Q: What does r2SCAN give for a neutral In antisite on the P site (next to 3 B) in InB4P5 (Cm) (30-atom supercell, elemental reference states)?
A: The defect formation enthalpy ΔH_f is 3.35 eV.